First-principles data

| compound | space group | functional | result |
|---|---|---|---|
| MgPtIn | F-43m | SevenNet-l3i5 (machine-learned potential) | unit cell volume 260.2 Å³; number of atoms in the cell 12; volume per atom 21.68 Å³ |
| skutterudite CeRu4Sb12 | - | DFT-PBEsol | unit cell volume (34 atoms) 791.1 Å³ |